First-principles data

Formula & Symmetry & Theory & Result \\
\hline
Ca$_2$MgPd$_2$Ga$_5$ & P4/mbm & r2SCAN & Ca 3d partial density of states at the Fermi level per eV per Ca atom 0.30; Pd 4d partial density of states at the Fermi level per eV per Pd atom 0.23; Ga 4s partial density of states at the Fermi level per eV per Ga atom 0.076; Ga 4p partial density of states at the Fermi level per eV per Ga atom 0.35 \\
CoSn8 & P-62m & r2SCAN & Co 3d partial density of states at the Fermi level per eV per Co atom 0.97; Sn 5s partial density of states at the Fermi level per eV per Sn atom 0.10; Sn 5p partial density of states at the Fermi level per eV per Sn atom 0.35 \\